First-principles data

At the r2SCAN+rVV10 shifted to the HSE06 gap level, Cd4TeS3 (R3m) shows an index of refraction at 589 nm for light polarized perpendicular to the c-axis of 2.59 and a refractive index for 589 nm light polarised parallel to the c-axis of 2.70.

In experiments on InSb (F-43m), the refractive index is 3.96 (at 10000 nm) and the refractive index is 3.95 (at 10600 nm). At the r2SCAN+rVV10 shifted to the HSE06 gap level, InSb (indium(III) antimonide) (P4₂/mnm, tetragonal) shows an index of refraction at 589 nm for light polarized perpendicular to the c-axis of 4.24 and a refractive index for 589 nm light polarised parallel to the c-axis of 4.18.

According to r2SCAN shifted to the HSE06 gap, Eu₂MgWO₆ (I4/m, tetragonal) has an index of refraction at 589 nm for light polarized perpendicular to the c-axis of 1.21 and a refractive index for 589 nm light polarised parallel to the c-axis of 1.12.

At the r2SCAN+rVV10 shifted to the HSE06 gap level, RbAuPo₂ (P4/mbm, tetragonal) shows an index of refraction at 589 nm for light polarized perpendicular to the c-axis of 4.36 and a refractive index for 589 nm light polarised parallel to the c-axis of 2.33.

According to r2SCAN shifted to the HSE06 gap with spin–orbit coupling, WMo₃Se₄S₄ (P6̄m2, hexagonal) has an index of refraction at 589 nm for light polarized perpendicular to the c-axis of 4.86 and a refractive index for 589 nm light polarised parallel to the c-axis of 3.37.

At the r2SCAN shifted to the HSE06 gap level, NaLiZn₃O₄ (Cm, monoclinic) shows a refractive index n for 589 nm light polarised at 4° to the c axis of 1.89, a real part of the refractive index for E ∥ b at 589 nm of 1.89 and a refractive index n for 589 nm light polarised nearly normal to the b–c plane of 1.92.

According to r2SCAN+rVV10 shifted to the HSE06 gap, Ra2VS4 (P21/m) has a refractive index n for 589 nm light polarised nearly normal to the b–c plane of 2.27, a refractive index n for 589 nm light polarised at 8° to the c axis of 2.33 and a refractive index at 589 nm for light polarized at 9° to b of 2.42.

At the r2SCAN+rVV10 shifted to the HSE06 gap level, C₁₄H₁₄FNO₂ (P1̄, triclinic) shows a refractive index n for 589 nm light polarised at 25° to the c axis of 1.63, a real part of the refractive index at 589 nm with the electric field 44° off the a axis of 1.78 and a refractive index at 589 nm for light polarized at 39° to b of 1.81.